Calculated properties

- KNb3O8 (Cmcm), interstitial O: r²SCAN with HSE06 band edges charge-state transition level (+1/0) referenced to the VBM 1.57 eV, charge-state transition level (+1/0) under the CBM 2.56 eV, charge-state transition level (0/-2) referenced to the VBM 2.74 eV, charge-state transition level (0/-2) under the CBM 1.38 eV
- monoclinic TaSr<sub>2</sub>N<sub>3</sub> (C2/c, monoclinic), native Sr interstitial (Sr<sub>i</sub>): HSE06 (remark: further charges may be stable) charge-state transition level (+2/+1) referenced to the VBM 2.46 eV, charge-state transition level (+2/+1) under the CBM 1.06 eV, charge-state transition level (+1/0) referenced to the VBM 2.72 eV, charge-state transition level (+1/0) under the CBM 0.80 eV
- a-Hf<sub>2</sub>Si<sub>2</sub>N<sub>2</sub>O<sub>5</sub>, Si antisite on the O site (Si<sub>O</sub>), site average: HSE06 (remark: this method failed its lab check in oxides; a learned potential made the glass) charge-state transition level (+2/+1) referenced to the VBM 2.96 eV, charge-state transition level (+2/+1) under the CBM 1.42 eV, charge-state transition level (+1/0) referenced to the VBM 2.22 eV, charge-state transition level (+1/0) under the CBM 2.16 eV, charge-state transition level (0/-1) referenced to the VBM 3.62 eV, charge-state transition level (0/-1) under the CBM 0.77 eV
- tetragonal Ga<sub>2</sub>SiSe (I-42d, tetragonal), N dopant on a Se site (N<sub>Se</sub>): HSE06 charge-state transition level (0/-1) referenced to the VBM 0.03 eV, charge-state transition level (0/-1) under the CBM 1.72 eV
- monoclinic CdCu<sub>2</sub>GeSeS<sub>3</sub> (Cm, monoclinic), Ge vacancy defect (v<sub>Ge</sub>): HSE06 charge-state transition level (+2/+1) referenced to the VBM 0.41 eV, charge-state transition level (+2/+1) under the CBM 1.00 eV, charge-state transition level (-1/-2) referenced to the VBM 1.06 eV, charge-state transition level (-1/-2) under the CBM 0.35 eV
- monoclinic CdCu<sub>2</sub>GeSe<sub>3</sub>S (Cm, monoclinic), Cd vacancy defect (v<sub>Cd</sub>): DD-RSH-CAM charge-state transition level (0/-1) referenced to the VBM 0.04 eV, charge-state transition level (0/-1) under the CBM 1.35 eV, charge-state transition level (-1/-2) referenced to the VBM 0.17 eV, charge-state transition level (-1/-2) under the CBM 1.22 eV
- orthorhombic HgP<sub>2</sub> (Pna2<sub>1</sub>, orthorhombic), O dopant on a P site (O<sub>P</sub>), on the 4a site, fractional coordinates 0.01, 0.73, 0.15: r²SCAN with HSE06 band edges charge-state transition level (+1/-1) referenced to the VBM 1.07 eV, charge-state transition level (+1/-1) under the CBM 0.85 eV
- tetragonal Ga<sub>2</sub>ZnS<sub>4</sub> (P-42m, tetragonal), Ga antisite on the Zn site (Ga<sub>Zn</sub>): DD-RSH-CAM (remark: further charges may be stable) charge-state transition level (+1/-1) referenced to the VBM 3.66 eV, charge-state transition level (+1/-1) under the CBM 0.10 eV
- hexagonal Ba<sub>3</sub>Te<sub>2</sub>O<sub>9</sub> (P6<sub>3</sub>/mmc, hexagonal), C dopant on an O site (C<sub>O</sub>), 6h site at (0.86, 0.71, 0.25): HSE06 charge-state transition level (+4/+2) referenced to the VBM 1.76 eV, charge-state transition level (+4/+2) under the CBM 2.73 eV, charge-state transition level (+2/+1) referenced to the VBM 3.28 eV, charge-state transition level (+2/+1) under the CBM 1.21 eV
- bixbyite In<sub>2</sub>O<sub>3</sub> (Ia-3, cubic), native O interstitial (O<sub>i</sub>): r2SCAN charge-state transition level (+2/+1) referenced to the VBM -0.27 eV, charge-state transition level (+1/0) referenced to the VBM 0.32 eV, charge-state transition level (0/-2) referenced to the VBM 1.65 eV
- monoclinic W<sub>2</sub>Sr<sub>3</sub>O<sub>9</sub> (C2/c, monoclinic), N dopant on an O site (N<sub>O</sub>), Wyck. 8f, x/a = 0.16, y/b = 0.01, z/c = 0.41: r²SCAN with HSE06 band edges (remark: further charges may be stable) charge-state transition level (+3/-1) referenced to the VBM 2.04 eV, charge-state transition level (+3/-1) under the CBM 2.25 eV
- a-SnO<sub>2</sub>, Mo dopant on a Sn site (Mo<sub>Sn</sub>), site average: r2SCAN (remark: the same calculation in HSE06 failed its lab check; a learned potential made the glass) charge-state transition level (+2/+1) referenced to the VBM 1.53 eV, charge-state transition level (+1/0) referenced to the VBM 2.08 eV